DFT results

TiW4 (C2/m) was studied in EAM (force field), where its volume of the unit cell equals 162.5 Å³, its number of formula units Z equals 2 and its volume per atom equals 16.25 Å³.
Within optB88-vdW, Sc5Pb3 (No. 193) is found to have a volume of the conventional unit cell (Z = 2) of 387.0 Å³.
Hf4Zr2GaBi2 (Amm2) was studied in HSE06, where its cell volume V equals 399.5 Å³ and its number of atoms in the cell equals 18.
Within r2SCAN, La(OH)2Br (P21/m) is found to have a conventional cell volume (Z = 2) of 170.9 Å³ and a volume per atom of 14.24 Å³.
CuAgInGaO4 (No. 156) was studied in PBE, where its volume of the unit cell (Z = 1) equals 106.8 Å³ and its volume per atom equals 13.35 Å³.
Within r2SCAN+D3(BJ), InAlS2Se (No. 36) is found to have a cell volume V of 465.3 Å³ and a number of formula units Z of 4.
Within MACE-MPA-0 (machine-learned potential), Cu3TaS3Te (No. 160) is found to have a cell volume (hexagonal axes) of 549.3 Å³ and a number of atoms in the cell of 24.
Sb2S2Se (Immm) was studied in PET-OMat-S (machine-learned potential), where its volume of the unit cell (10 atoms) equals 283.0 Å³.
V3C2 (No. 167) was studied in r2SCAN, where its volume of the unit cell (hexagonal axes, Z = 6) equals 305.0 Å³.
Ta7W5 (No. 65) was studied in EAM (force field), where its cell volume V (Z = 2) equals 407.3 Å³.
Ag3PTe2S2 (No. 7) was studied in HSE06, where its unit-cell volume equals 431.6 Å³ and its number of formula units Z equals 2.
Within r2SCAN, Ni3S2 (No. 230) is found to have a conventional cell volume (40 atoms) of 531.2 Å³.